RaMoO4 (space group P21/c)
functional: r2SCAN+U
G: 21 GPa
Young's modulus E: 53 GPa

Si4ON5H (space group Cm)
functional: r2SCAN+rVV10
crystal density: 2.79 g/cc
ΔE vs. competing phases: 4 meV/atom
cohesive energy (E_coh): 5.87 eV/atom

CaFeCmO4 (space group Cmc2_1)
functional: r2SCAN+U
size of the spin moment per iron atom with spin-orbit interaction included: 3.87 μB
magnitude of the Cm spin magnetic moment with spin-orbit coupling: 6.08 μB

HfCr2Ga4 (space group I4/mmm)
functional: r2SCAN
mean combined spin moment of each Cr atom and the polarization it induces: 2.73 μB